First-principles data

At the r²SCAN level, Th<sub>2</sub>Co<sub>12</sub>Ni<sub>5</sub> (No. 166) shows a volume of the unit cell (hexagonal axes) of 742.7 Å³ and a number of atoms in the cell of 57. At the r²SCAN level, SbInSe<sub>2</sub> (No. 8) shows a volume of the unit cell of 232.7 Å³ and a number of atoms in the cell of 8. According to r²SCAN+D4, Si<sub>2</sub>H<sub>4</sub>O(OH)Cl (No. 1) has a volume of the unit cell of 142.6 Å³ and a number of atoms in the cell of 10. At the GGA-PBEsol level, Ca4HfGe3O12 (P-1) shows a volume of the unit cell of 219.5 Å³, a number of atoms in the cell of 20 and a volume per atom of 10.97 Å³. At the r²SCAN level, Ti<sub>3</sub>TaN (No. 221) shows a volume of the unit cell (5 atoms) of 72.13 Å³. According to r²SCAN, Ti4AlC2S (P-6m2) has a volume of the unit cell (Z = 1) of 105.6 Å³ and a volume per atom of 13.19 Å³. According to GGA-PBEsol, SnZrO<sub>3</sub> (No. 221) has a volume of the unit cell (Z = 1) of 70.47 Å³ and a volume per atom of 14.09 Å³. At the r²SCAN level, CoZn (No. 123) shows a volume of the unit cell (2 atoms) of 24.16 Å³. At the r²SCAN level, Cs<sub>5</sub>Mo<sub>4</sub>SbO<sub>16</sub> (No. 2) shows a volume of the unit cell (Z = 2) of 1058 Å³ and a volume per atom of 20.35 Å³. According to r²SCAN, SnGe<sub>2</sub>SiO<sub>8</sub> (No. 44) has a volume of the unit cell of 459.9 Å³ and a number of formula units Z of 4. At the r²SCAN+U level, K2Fe2NpO6 (Cm) shows a volume of the unit cell (22 atoms) of 330.0 Å³ and a volume per atom of 15.00 Å³. According to r²SCAN, Ti<sub>3</sub>Co<sub>3</sub>Si<sub>2</sub>Ge (No. 174) has a volume of the unit cell (9 atoms) of 116.6 Å³. According to r²SCAN, Na<sub>2</sub>Mg<sub>3</sub>Cl<sub>8</sub> (No. 166) has a volume of the unit cell (hexagonal axes) of 913.8 Å³ and a number of atoms in the cell of 39. At the rev-vdW-DF2 level, TaSi<sub>4</sub>C<sub>3</sub>Ge<sub>2</sub> (No. 160) shows a volume of the unit cell (hexagonal axes, 30 atoms) of 425.6 Å³ and a volume per atom of 14.19 Å³. According to r²SCAN+D4, marcasite-type OsP<sub>2</sub> (No. 58) has a volume of the unit cell (Z = 2) of 87.96 Å³. According to GGA-PBEsol, MgSiO<sub>3</sub> (No. 12) has a volume of the unit cell of 183.2 Å³ and a number of formula units Z of 4. According to r²SCAN+rVV10, Ba2BiSb (Amm2) has a volume of the unit cell (Z = 4) of 649.0 Å³ and a volume per atom of 40.56 Å³. At the PET-OMat-S (machine-learned potential) level, BaGa<sub>2</sub>ZrO<sub>6</sub> (No. 123) shows a volume of the unit cell of 117.6 Å³ and a number of atoms in the cell of 10. At the r²SCAN+rVV10 level, Ga<sub>2</sub>Se<sub>3</sub> (No. 166) shows a volume of the unit cell (hexagonal axes, Z = 3) of 325.9 Å³. At the HSE level, HfTi2Ru3Al6 (Imm2) shows a volume of the unit cell of 351.2 Å³ and a number of atoms in the cell of 24. At the SevenNet-0 (machine-learned potential) level, SrLaAgSe3 (P21/m) shows a volume of the unit cell (12 atoms) of 326.7 Å³ and a volume per atom of 27.23 Å³. At the PET-OMat-S (machine-learned potential) level, VMo<sub>2</sub> (No. 139) shows a volume of the unit cell of 89.59 Å³ and a number of atoms in the cell of 6. According to rev-vdW-DF2, La<sub>3</sub>C<sub>2</sub> (No. 164) has a volume of the unit cell of 124.0 Å³ and a number of formula units Z of 1. At the MACE-MPA-0 (machine-learned potential) level, Sr<sub>2</sub>HfZr<sub>2</sub>O<sub>8</sub> (No. 12) shows a volume of the unit cell of 409.1 Å³ and a number of atoms in the cell of 26.